Simulation summary

## Li2CdSiS4 [Pmn21], Li vacancy
r²SCAN with HSE06 band edges results
remark: further charges may be stable
PL FWHM (300 K, electron capture, initial charge 0): 0.47 eV

## CaAgSb [Pnma], at 300 K
DFT-r2SCAN results
100 × F<sub>cubic</sub>/F<sub>harmonic</sub> at classical thermal displacements: 23
percentage contribution of four-phonon processes to the scattering of heat-carrying phonons: 26
Wigner coherence term as a percentage of total κ<sub>L</sub>: 22

## MgSSe<sub>5</sub>Zn<sub>5</sub> [Pm], neutral magnesium on the zinc site (Mg<sub>Zn</sub>) (site 4 of 5), 24-atom cell, from the pure elements
DFT-PBEsol results
formation energy E<sub>f</sub>: -1.01 eV

## EuNi<sub>2</sub>Sb<sub>2</sub> [I4/mmm]
DFT-r2SCAN results
plasma frequency ω<sub>p</sub>: 3.92 eV
root-mean-square Fermi velocity: 4.74 ×10⁵ m/s
resistivity–mean free path product (ρλ): 15.7 ×10⁻¹⁶ Ω m²
lowest free-carrier plasma energy: 3.89 eV
largest principal plasma frequency: 3.97 eV
ρλ product along the best axis: 15.6 ×10⁻¹⁶ Ω m²

## CHfNV [P4/nmm]
DFT-PBEsol results
remark: without LO-TO splitting
highest phonon wavenumber at q = 0 (without LO–TO splitting): 740 cm^-1

## Li4Eu3Bi4 [Immm]
r²SCAN+rVV10 results
average volume per atom: 25.9 Å³ per atom

## CdCl<sub>4</sub>Na<sub>2</sub> [Pbam], n-type carriers
r²SCAN with spin–orbit coupling results
(S²σ/τ)_max at room temperature: 2.7 ×10¹⁰ W/(m K² s)
(S²σ/τ)_max at T = 600 K: 7.5 ×10¹⁰ W/(m K² s)
(S²σ/τ)_max at T = 900 K: 13 ×10¹⁰ W/(m K² s)

## O<sub>4</sub>PtRu [P2<sub>1</sub>/c], neutral boron in an interstitial position (B<sub>i</sub>), 24-atom cell, from the pure elements
optB88-vdW results
remark: doubtful: it includes the strain energy of another functional's geometry
formation energy E<sub>f</sub>: -0.69 eV

## BaPtSb<sub>2</sub> [Cmcm]
r²SCAN+rVV10 results
V<sub>zz</sub> at the Ba nucleus: -0.36 ×10²¹ V/m²
Ba quadrupolar coupling constant C<sub>Q</sub> (absolute value): 2.04 MHz
frequency of the uppermost Ba NQR line: 1.09 MHz

## cubic LaMg(100) on a cubic ScSe(100) substrate
r²SCAN+rVV10 results
work of separation per unit area: 1.55 J/m2
shortest film–substrate distance: 2.95 angstrom
contact potential difference (CPD): -0.411 eV

## Ru<sub>2</sub>SnY<sub>2</sub> [C2/c]
DFT-r2SCAN results
⟨ε<sub>2</sub>^inter⟩ (800–2500 nm): 34

## GaS/BiBrTe bilayer
r²SCAN+rVV10 results
adhesion energy: 11.81 meV/Å²
van der Waals gap: 3.645 angstrom

## orthorhombic AlGaN<sub>2</sub>(100) [wurtzite (11-20)] on a cubic Si(110) substrate
r²SCAN+rVV10 results
work of separation per unit area: 2.60 J/m2
shortest film–substrate distance: 1.79 angstrom
interfacial dipole energy: -0.649 eV

## S<sub>4</sub>TiZr [P2/m]
r²SCAN with spin–orbit coupling results
hole-band spin splitting: 0.00 meV
valence-band spin-splitting coefficient α: 0.00 eV Å
magnitude of the conduction-band spin splitting: 0.00 meV
CB spin-splitting coefficient α: 0.00 eV Å

## lithium ferrite [P4<sub>3</sub>32]
r²SCAN+U results
per-axis rms displacement of Li atoms from equilibrium at 298 K: 0.113 angstrom
per-axis rms displacement of Fe atoms from equilibrium at 298 K: 0.065 angstrom
per-axis rms displacement of O atoms from equilibrium at 298 K: 0.074 angstrom

## AlB<sub>4</sub>BiGa<sub>2</sub>O<sub>12</sub> [C2]
DFT-r2SCAN results
remark: signs depend on the cell's orientation
nonlinear optical coefficient d<sub>22</sub>: 3.50 pm/V
nonlinear optical coefficient d<sub>16</sub>: -2.00 pm/V
nonlinear optical coefficient d<sub>23</sub>: -1.68 pm/V
nonlinear optical coefficient d<sub>14</sub>: 1.68 pm/V

## BaMg<sub>4</sub> [I4/mmm]
DFT-r2SCAN results
V<sub>zz</sub> at the Ba nucleus: -1.35 ×10²¹ V/m²
asymmetry parameter of the electric field gradient at Ba: 0.00
Ba quadrupolar coupling constant C<sub>Q</sub> (absolute value): 7.72 MHz
frequency of the uppermost Ba NQR line: 3.86 MHz
V<sub>zz</sub> at the Mg nucleus: 0.58 ×10²¹ V/m²
asymmetry parameter of the electric field gradient at Mg: 0.55

## MnO<sub>3</sub>Sc [R3m]
DFT-r2SCAN results
remark: the magnetic order is undecided
magnetic moment per atom: 0.00 μB per atom

## Al<sub>4</sub>Co<sub>5</sub>Si [P4/mmm]
DFT-r2SCAN results
average volume per atom: 11.1 Å³ per atom

## BO<sub>6</sub>Sc<sub>3</sub> [Pnma]
DFT-HSE06 results
magnetic moment per atom: 0.00 μB per atom

## As<sub>4</sub>Ba<sub>3</sub>Pt<sub>2</sub>Zn<sub>2</sub> [P-3m1]
r²SCAN+rVV10 results
Ba 5d PDOS at E<sub>F</sub> (states/eV/Ba atom): 0.26
Pt 5d PDOS at E<sub>F</sub> (states/eV/Pt atom): 0.81
Zn 3d PDOS at E<sub>F</sub> (states/eV/Zn atom): 0.003
As 4s PDOS at E<sub>F</sub> (states/eV/As atom): 0.015
As 4p PDOS at E<sub>F</sub> (states/eV/As atom): 0.57

## GaGe<sub>3</sub>Ni<sub>4</sub> [Cm]
DFT-r2SCAN results
average Bader volume of Ni: 11.7 Å³
average Bader volume of Ga: 13.0 Å³
average Bader volume of Ge: 15.3 Å³

## tetragonal MoSi<sub>2</sub>(101)/cubic CrN(100)
r²SCAN+rVV10 with HSE06 band edges results
remark: this method failed a lab check: a barrier's change between two metals on one substrate
electron Schottky barrier: 0.75 eV
hole Schottky barrier: 0.87 eV

## cubic Laves phase Pt<sub>2</sub>Sr
DFT-r2SCAN results
ħω_ph at 50% of cumulative ρ(77 K): 10 meV

## orthorhombic ZnGeN2 [Pna21]
DFT-r2SCAN results
average on-site IFC (Zn): 163 N/m
average on-site IFC (Ge): 449 N/m
average on-site IFC (N): 313 N/m

## orthorhombic PtGe(001)/orthorhombic SrZrO<sub>3</sub>(010)
r²SCAN+rVV10 with HSE06 band edges results
remark: this method failed a lab check: a barrier's change between two metals on one substrate
electron Schottky barrier: 1.60 eV
hole Schottky barrier: 3.70 eV

## Al<sub>5</sub>BiMn<sub>4</sub> [P4/nmm]
DFT-r2SCAN results
ρ<sub>calc</sub>: 5.68 g/cm3
energy of cohesion: 3.55 eV/atom
DOS(E<sub>F</sub>): 0.346 per eV per atom

## CaIn<sub>3</sub> (211) [Pm-3m]
DFT-r2SCAN results
E<sub>vac</sub> − E<sub>F</sub>: 3.56 eV

## Au<sub>2</sub>PtSn<sub>4</sub> [R-3m]
r²SCAN+rVV10 results
formation enthalpy: -0.22 eV/atom

## H<sub>3</sub>Pd<sub>4</sub> [Cmmm]
DFT-PBEsol results
magnetic moment per atom: 0.00 μB per atom

## Bi<sub>2</sub>Cl<sub>8</sub>Hg<sub>3</sub>S<sub>2</sub> [C2/m]
r²SCAN and r²SCAN+rVV10 results
static ε<sub>r</sub>: 15.9

## rhodium silicide [P2<sub>1</sub>/c]
HSEsol results
formation enthalpy: -1.08 eV/atom
experiment: RhSi (P213): formation enthalpy -122.17 kJ/mol, or -0.63312 eV/atom